First-principles data

We ran r²SCAN on MgZr3 in P4/mmm, no. 123 and found that its unscreened Drude plasma frequency ħω_p is 4.12 eV, its unscreened plasma energy (minimum over polarisation directions) is 3.42 eV, its lowest bulk plasmon energy is 15.37 eV, its plasmonic quality factor −ε1/ε2 at 633 nm is 0.29, its absorptance averaged over the solar spectrum in the opaque limit is 37 % and its daylight transmission at 10 nm thickness is 22 %.